Computed values

Calculations on CuLi₂O₂ in Immm, no. 71 with r2SCAN yield a conventional cell volume of 96.90 Å³ and a number of atoms in the cell of 10.
Calculations on matlockite-type SrFBr in P4/nmm with r2SCAN yield a conventional cell volume of 131.9 Å³ and a number of formula units Z of 2.
Calculations on Pd₅Ba₂Ge₄ in Cmce, no. 64 with r2SCAN yield a conventional cell volume (44 atoms) of 930.2 Å³.
With PBEsol, we obtain for Ta₂ZrTiGe₂ in I4mm, no. 107 a conventional cell volume of 209.8 Å³ and a number of atoms in the cell of 12.
With r2SCAN+D3(BJ), we obtain for GaTlO₂Cl₂ in C2/c, no. 15 a conventional cell volume of 446.7 Å³, a number of atoms in the cell of 24 and a volume per atom of 18.61 Å³.
Calculations on AgGd₅S₈ in I-4, no. 82 with r2SCAN yield a conventional cell volume (Z = 2) of 594.4 Å³ and a volume per atom of 21.23 Å³.
With PBEsol, we obtain for Sb₃N₅ in C2/c, no. 15 a conventional cell volume (Z = 4) of 553.4 Å³ and a volume per atom of 17.29 Å³.
Calculations on InSn₄AuSb₄ in P2, no. 3 with WC yield a conventional cell volume of 270.1 Å³ and a number of formula units Z of 1.
With r2SCAN, we obtain for LaTi4N6 in Cmcm a conventional cell volume (44 atoms) of 482.7 Å³.
Calculations on V₂TiMoO₈ in Cm, no. 8 with MACE-MPA-0 (machine-learned potential) yield a conventional cell volume of 305.3 Å³ and a number of atoms in the cell of 24.
With r2SCAN, we obtain for TeO₂ in Fdd2, no. 43 a conventional cell volume of 383.3 Å³ and a number of atoms in the cell of 24.
With LDA, we obtain for TaScCa₂O₆ in Fm-3m, no. 225 a conventional cell volume of 493.2 Å³, a number of atoms in the cell of 40 and a volume per atom of 12.33 Å³.
With MACE-MPA-0 (machine-learned potential), we obtain for AlInScN₃ in P3m1, no. 156 a conventional cell volume (24 atoms) of 263.4 Å³.
Calculations on HgSiBi₂ in P3m1, no. 156 with MACE-MPA-0 (machine-learned potential) yield a conventional cell volume of 144.3 Å³ and a number of formula units Z of 1.
With r2SCAN, we obtain for Pd₂CoTe₂ in Ibam, no. 72 a conventional cell volume (20 atoms) of 366.6 Å³.
Calculations on Ca2Mn4As3P in C2/m with r2SCAN+rVV10 yield a conventional cell volume of 829.6 Å³, a number of formula units Z of 4 and a volume per atom of 20.74 Å³.